Task: estimate the r2SCAN meta-GGA result for monoclinic Cu1 Hf3 Si3 (C2/m, #12).
Answer: mean interband ε2 from 800 to 2500 nm 32

Task: estimate the r2SCAN meta-GGA result for Ta2Cr3Al (R-3m).
Answer: mean interband ε2 from 800 to 2500 nm 47

Task: estimate the r2SCAN meta-GGA result for tetragonal Hf2 In1 Pt2 (P4/mbm, #127).
Answer: mean interband ε2 from 800 to 2500 nm 34

Task: estimate the r2SCAN meta-GGA result for CaScPt2 (P4/mmm).
Answer: mean interband ε2 from 800 to 2500 nm 27